Calculated properties

1. BiMg2O2(PO4) [Pnma], Bi vacancy, under the most favorable growth conditions for the defect: r2SCAN with HSE06 band edges formation energy (charge +2, Fermi level at VBM) 2.90 eV, formation energy (charge +1, Fermi level at VBM) 3.67 eV, formation energy (charge -2, Fermi level at VBM) 8.26 eV, formation energy (charge -3, Fermi level at VBM) 11.40 eV
2. AgBi4F13 [I-4]: r²SCAN per-axis rms displacement of Ag atoms from equilibrium at 0 K 0.052 Å, per-axis rms displacement of Bi atoms from equilibrium at 0 K 0.033 Å, per-axis rms displacement of F atoms from equilibrium at 0 K 0.065 Å
3. normal spinel magnesium gallium oxide: DFT-LDA mean atomic volume 10 Å^3/atom
4. CdBi2S4 [R-3m]: r2SCAN+D3(BJ) computed smallest direct gap 1.232 eV
5. Ni2InTe3 [P-3m1]: r2SCAN+rVV10 interband imaginary permittivity ε″ at 3 eV 12, interband imaginary permittivity ε″ at 5 eV 7.0
6. Ti5Fe6Al [Immm]: r²SCAN lightness (L*) 81, CIE a* 0.00, colour coordinate b* -2, C* value in CIELAB color space 2
7. SrRh [Cmcm]: r²SCAN 4d-projected local density of states at the Fermi level per eV per strontium atom 0.22, 4d-projected local density of states at the Fermi level per eV per rhodium atom 0.75
8. TiMo3Se2Te6 [P3m1], -2% uniaxial strain along [1-100]: rVV10 lowest q = 0 optical phonon frequency ν_opt (minus sign if imaginary) 13.14 cm^-1